{"compound": "orthorhombic NH4Cl·NH3", "space_group": "Pca2_1", "method": "r2SCAN+rVV10", "hole mass (along b) [m_e]": 12, "hole mass (along a) [m_e]": 30, "hole mass (along c) [m_e]": 31}
{"compound": "SrSO4", "space_group": "Cmcm", "method": "r²SCAN", "hole mass (along a) [m_e]": 2.9, "hole mass (along b) [m_e]": 5.1, "hole mass (along c) [m_e]": 15}
{"compound": "monoclinic ScSe2", "space_group": "C2/m", "method": "r²SCAN", "hole mass (at 5° from [10−1]) [m_e]": 0.50, "hole mass (along b) [m_e]": 1.3, "hole mass (at 7° from [101]) [m_e]": 2.1}
{"compound": "monoclinic RbZnInO3", "space_group": "P2_1/m", "method": "r²SCAN", "hole mass (along b) [m_e]": 0.66, "hole mass (at 9° from a) [m_e]": 34}